Computed values

Compound; Symmetry; Case; Method; Remark; Result
alpha-aluminum(III) oxide; R3̄c; pair made of La at the Al position and Ge at the Al position; HSE06; "some electrons of Ge_Al–La_Al(-3) may be the host's own; some electrons of Ge_Al(-3) may be the host's own"; pair binding energy (Fermi energy at the conduction band edge, positive = bound) 0.94 eV
monoclinic RhPd₂Pt₂ intermetallic; C2/m; -; r2SCAN; -; "absolute local spin moment on Rh including SOC 1.04 μ_B; absolute local spin moment on Pd including SOC 0.32 μ_B; absolute local spin moment on Pt including SOC 0.36 μ_B; net spin moment μ_S from a spin-orbit calculation 2.31 μB per formula unit"
BiIn2Te4; P4/nnc; electrons; HSE06+SOC; -; "Seebeck coefficient α for a doping density of 1e+18/cm³ at room temperature -655 μV K⁻¹; Seebeck coefficient α for a doping density of 1e+19/cm³ at room temperature -456 μV K⁻¹; Seebeck coefficient α for a doping density of 1e+20/cm³ at room temperature -256 μV K⁻¹; Seebeck coefficient α for a doping density of 1e+21/cm³ at room temperature -58 μV K⁻¹"
polar orthorhombic zirconium(IV) oxide; -; Be at the Zr position; DD-RSH-CAM; -; "(0/2-) charge transition level above the VBM 2.20 eV; (0/2-) charge transition level below the CBM 4.25 eV"